GaSF (R3m); BEEF-vdW; unit cell volume (hexagonal axes, 9 atoms): 186.3 Å³
ZrHg₃Mg₈S₁₂ (P1); r²SCAN; unit cell volume (Z = 1): 579.1 Å³
C₂GeSi₇ (R3m); r²SCAN; unit cell volume (hexagonal axes): 484.6 Å³; number of formula units Z: 3
HfZr3Ta2W2Si4 (Pm); r²SCAN; unit cell volume: 207.0 Å³; number of formula units Z: 1
PdMo₈ (I4/mmm); r²SCAN+SOC; unit cell volume (18 atoms): 281.8 Å³; volume per atom: 15.66 Å³
SnInNb₄Hf₄ (Cmmm); HSE12s; unit cell volume: 405.9 Å³; number of formula units Z: 2
BiScO₃ (P-1); r²SCAN; unit cell volume (20 atoms): 293.2 Å³
glaserite-type Na₂BaMgP₂O₈ (P-3m1); HSE06; unit cell volume: 171.9 Å³; number of atoms in the cell: 14; volume per atom: 12.28 Å³